r2SCAN+rVV10 predicts that the sodium strontium mercury antimonide Na2SrHgSb2 (space group #31) has a cell volume (12 atoms) of 349.3 Å³.
r²SCAN gives the lead hafnium titanium oxide Pb2HfTiO6 (space group #38) a cell volume (20 atoms) of 270.6 Å³.